Ag<sub>5</sub>AuF<sub>4</sub> (Cm, No. 8); r²SCAN; average second-order on-site IFC of Ag atoms: 100 N/m; average second-order on-site IFC of Au atoms: 120 N/m; average second-order on-site IFC of F atoms: 63 N/m
MnNbS<sub>4</sub> (P2/m, No. 10); r2SCAN+rVV10; number of electrons in occupied 3d states per Mn atom: 5.3; occupied Mn 3d band center relative to the Fermi level: -3.74 eV; number of electrons in occupied 4d states per Nb atom: 3.8; number of electrons in occupied 3p states per S atom: 4.5; occupied S 3p band center relative to the Fermi level: -3.44 eV
Cs<sub>2</sub>CuAmBr<sub>6</sub> (Fm-3m, No. 225); r2SCAN+rVV10; Cu quadrupolar coupling magnitude: 1.88 MHz; maximum copper nuclear quadrupole resonance (NQR) frequency: 0.942 MHz; main component V<sub>zz</sub> of the EFG tensor at Br: 15.7 ×10²¹ V/m²; asymmetry parameter of the electric field gradient at Br: 0.04; Br quadrupolar coupling magnitude: 117 MHz; maximum bromine nuclear quadrupole resonance (NQR) frequency: 58.5 MHz
lutetium sesquioxide (Lu<sub>2</sub>O<sub>3</sub>) (R-3c, No. 167), (01-12) face; r²SCAN; γ<sub>surf</sub>: 1.3 J m-2
ZrCo<sub>2</sub>Cu (P4/mmm, No. 123); r²SCAN; total magnetic moment per atom: 0.2 Bohr magnetons per atom
non-crystalline tellurium-oxygen (33.3 at.% Te and 66.7 at.% O), point defect Ni<sub>Te</sub>, site-averaged; HSE (remark: this method missed its lab check; a learned potential made the glass; only 3 of 6 sites gave a value); vertical defect level above E<sub>v</sub>, charge state -3 to -2: 2.08 eV; E<sub>c</sub> − E<sub>vert</sub>(-3→-2): 1.86 eV
Pb<sub>2</sub>ScBiSn<sub>2</sub>O<sub>9</sub> (Cmmm, No. 65); MS2; electron effective mass: 0.40 m0
Y<sub>2</sub>PdGa<sub>7</sub> (P4mm, No. 99); r²SCAN; average Bader volume of Y: 17.0 Å^3; average Bader volume of Pd: 22.6 Å^3; average Bader volume of Ga: 18.8 Å^3
CaZrGeO<sub>5</sub> (P-1, No. 2); Boltzmann equation in r2SCAN; coherence fraction κ<sub>C</sub>/(κ<sub>P</sub> + κ<sub>C</sub>) at 300 K from r2SCAN BTE calculations: 20.48 %; κ<sub>L</sub>,max/κ<sub>L</sub>,min at 300 K (r2SCAN, BTE): 1.35; smallest principal value of the lattice thermal conductivity tensor at 300 K from the Boltzmann transport equation with r²SCAN: 2.32 W/(m·K); mode-averaged phonon linewidth normalized by frequency at 300 K with the r2SCAN meta-GGA: 3.5 %; Tr(κ<sub>L</sub>)/3 at 300 K from DFT (r2SCAN) and the Boltzmann transport equation: 2.78 W/(m·K)
V<sub>4</sub>P<sub>3</sub> (Cmcm, No. 63); r²SCAN; elastic modulus c<sub>11</sub>: 267 GPa; elastic modulus c<sub>12</sub>: 110 GPa; elastic modulus c<sub>13</sub>: 89.4 GPa; elastic modulus c<sub>22</sub>: 348 GPa; elastic modulus c<sub>23</sub>: 111 GPa; elastic modulus c<sub>33</sub>: 253 GPa
Mg<sub>2</sub>Hf<sub>3</sub>Pt<sub>3</sub> (P6<sub>3</sub>/mcm, No. 193); r²SCAN; number of electrons in occupied 5d states per Hf atom: 3.0; occupied Hf 5d band center relative to the Fermi level: -2.63 eV; number of electrons in occupied 5d states per Pt atom: 9.0; occupied Pt 5d band center relative to the Fermi level: -4.08 eV
Fm-3m Pt(111) on P63/mmc Co(0001); r2SCAN+rVV10; work of separation: 4.57 J m-2; shortest distance across the interface: 2.41 angstrom; ΔΦ (Pt relative to Co): 0.691 eV
Ti<sub>2</sub>Hf<sub>2</sub>CN<sub>3</sub> (Imm2, No. 44), lattice fixed to that of Ti<sub>2</sub>Nb<sub>2</sub>CN<sub>3</sub>; r²SCAN; intrinsic resistivity at 300 K: 16 μΩ·cm
LuAgV<sub>2</sub>Te<sub>4</sub> (P2<sub>1</sub>/m, No. 11); r²SCAN; E<sub>form</sub>: -0.8 eV/atom
Sr4Ta2O9 (P63/m); HSE; optical permittivity ε<sub>opt</sub>: 3.29; RI: 1.81; birefringence: 0.096; optical reflectivity at photon energies below E<sub>g</sub>: 0.084; α<sub>e</sub>: 24.3 Å³ per formula unit
α-yttrium trialuminide; vdW-DF2; average volume per atom: 21 Å³ per atom